Computed values

Compound & Space group & Method & Electron effective mass for density of states calculations [m_e] & 300 K effective density of conduction-band states N_C [cm⁻³] & ΔE to next CB [eV] & Hole effective mass [m_e] & m*_DOS,h [m_e] & VB effective density of states at 300 K [cm⁻³] \\
\hline
rubidium scandium oxide (Rb3ScO3) & C2/m, No. 12 & r2SCAN meta-GGA & 0.51 & 9e+18 & 1.66 & 9.8 & 6.9 & 4.5e+20 \\